{"compound": "GeVF4", "space_group": "Pmn2_1", "method": "r2SCAN+U", "magnetic ordering (Curie) temperature [K]": 13, "mean-field ordering temperature [K]": 23, "Curie–Weiss temperature [K]": 23, "spin wave (SW) bandwidth WSW [meV]": 7.7, "spin-wave stiffness [meV Å²]": 6.5, "exchange stiffness constant Aex [pJ/m]": 0.10}
{"compound": "RbAlCrF6", "space_group": "Imma", "method": "r2SCAN+U", "magnetic ordering (Curie) temperature [K]": 4.2, "mean-field ordering temperature [K]": 17, "Curie–Weiss temperature [K]": 17, "spin wave (SW) bandwidth WSW [meV]": 4.3, "spin-wave stiffness [meV Å²]": 1.7, "exchange stiffness constant Aex [pJ/m]": 0.02}